monoclinic Ti2MnNiLi2O8 (#12) / r²SCAN+U / mean Li Bader volume 3.2 Å³ / mean Ni Bader volume 8.8 Å³ / mean Mn Bader volume 6.7 Å³ / mean Ti Bader volume 6.7 Å³ / mean O Bader volume 13.5 Å³
monoclinic Cs4As2S5 (#8) / r²SCAN+rVV10 shifted to the HSE06 gap / refractive index at 589 nm in a direction 10° from the a axis 1.94 / refractive index for 589 nm light polarised parallel to the b-axis 2.12 / index of refraction at 589 nm almost perpendicular to the ab-plane 2.15